{"formula": "tetragonal Fe2Pt9Zn", "sg": "P4/mmm, tetragonal", "xc": "r2SCAN with spin–orbit coupling", "orbital moments (spins along c, Fe) [μB]": 0.039, "orbital moments (spins along b, Fe) [μB]": 0.048}
{"formula": "BaSrBiFeO6", "sg": "F-43m", "xc": "r2SCAN with spin–orbit coupling", "orbital moments (spins along a, Fe) [μB]": 0.014}
{"formula": "Mn2VAl", "sg": "P4/mmm", "xc": "r2SCAN with spin–orbit coupling", "orbital moments (spins along c, V) [μB]": -0.021, "orbital moments (spins along a, V) [μB]": -0.021}
{"formula": "monoclinic Ag2Mn2InS6", "sg": "C2/m, monoclinic", "xc": "r2SCAN with spin–orbit coupling", "orbital moments (spins along b, Ag) [μB]": 0.013}
{"formula": "orthorhombic MoCrNi6", "sg": "Fmmm, orthorhombic", "xc": "r2SCAN with spin–orbit coupling", "orbital moments (spins along a, Mo) [μB]": -0.004}
{"formula": "CoRhPd", "sg": "I4mm", "xc": "r2SCAN with spin–orbit coupling", "orbital moments (spins along c, Co) [μB]": 0.083, "orbital moments (spins along a, Co) [μB]": 0.079}
{"formula": "orthorhombic Sc2CoNi2", "sg": "Immm, orthorhombic", "xc": "r2SCAN with spin–orbit coupling", "orbital moments (spins along b, Sc) [μB]": -0.001, "orbital moments (spins along b, Co) [μB]": 0.076, "orbital moments (spins along b, Ni) [μB]": 0.023, "orbital moments (spins along a, Co) [μB]": 0.080, "orbital moments (spins along a, Ni) [μB]": 0.018}
{"formula": "VCrNiPt", "sg": "Pmmm", "xc": "r2SCAN with spin–orbit coupling", "orbital moments (spins along a, V) [μB]": 0.005, "orbital moments (spins along a, Cr) [μB]": 0.035, "orbital moments (spins along a, Pt) [μB]": -0.006, "orbital moments (spins along c, V) [μB]": -0.009}